- YPtP in P-6m2, hexagonal, element: Pt: r²SCAN mean screening shift of the Pt 4f7/2 core level 0.84 eV